Simulation summary

intermetallic SrZn2In(11-20) surface [R3m], film 4.4 angstroms in thickness by hybrid DFT (HSE06) → computed band-gap energy 0.00 eV
Cd2GeP4Sn [I-4], +1.2% biaxial strain parallel to (100) by DFT (PBEsol) → min. optical phonon freq. at Γ (imag. as negative) 58.91 cm^-1
ScCuSb [R3m], (10-17) surface by DFT (r2SCAN) → specific surface energy 1.20 J/m2
iron aluminum silicide FeAlSi [Cmce] by DFT (r2SCAN) → max. atomic moment 1.66 μ_B, Js 0.00 T, modulus of the electron spin polarization P(EF) 0.00 %, energy of the lowest non-ferromagnetic order relative to the ferromagnetic state -50 meV per magnetic atom